Calculated properties

Within DFT-r2SCAN, Sc3CoPt (No. 2) is found to have a unit cell volume (Z = 4) of 367.6 Å³.
Within optB86b-vdW, ZrSe2S (No. 11) is found to have a unit cell volume of 180.0 Å³ and a number of formula units Z of 2.
Within EAM (force field), Mo3W (No. 225) is found to have a unit cell volume of 252.1 Å³ and a number of formula units Z of 4.
Within DFT-PBE, orthorhombic LaFeO3 (Pnma) is found to have a unit cell volume of 247.8 Å³ and a number of formula units Z of 4.
Within r2SCAN+rVV10, Sc3BC3 (No. 123) is found to have a unit cell volume of 85.75 Å³ and a number of atoms in the cell of 7.
Within DFT-HSE06, NaAgO2 (No. 47) is found to have a unit cell volume (Z = 1) of 53.08 Å³ and a volume per atom of 13.27 Å³.
BeZnPb2As4 (No. 40) was studied in DFT-PBEsol, where its unit cell volume equals 786.9 Å³, its number of formula units Z equals 4 and its volume per atom equals 24.59 Å³.
Within r2SCAN+rVV10, C10H13NO3 (No. 2) is found to have a unit cell volume of 447.7 Å³ and a number of formula units Z of 2.
Within RPBE, β-PbO2 (P42/mnm) is found to have a unit cell volume of 91.80 Å³ and a number of atoms in the cell of 6.
Within r2SCAN+U, Co2Mn3O8 (No. 31) is found to have a unit cell volume of 263.4 Å³ and a number of atoms in the cell of 26.
Within DFT-HSE06, Ta2WRu (No. 225) is found to have a unit cell volume of 258.3 Å³ and a number of atoms in the cell of 16.
Li7NiMo2O10 (No. 2) was studied in DFT-r2SCAN, where its unit cell volume (20 atoms) equals 177.0 Å³.
Li2AgAl (No. 216) was studied in PET-OMat-S (machine-learned potential), where its unit cell volume equals 250.8 Å³ and its number of atoms in the cell equals 16.
Within DFT-PBE, ScRuCd2 (Fm-3m) is found to have a unit cell volume (Z = 4) of 300.0 Å³.
Within r2SCAN+rVV10, Fe3Zn3As4 (C2/m) is found to have a unit cell volume (40 atoms) of 631.2 Å³.
Within DFT-PBEsol, Si2CGe (P3m1) is found to have a unit cell volume (8 atoms) of 123.9 Å³.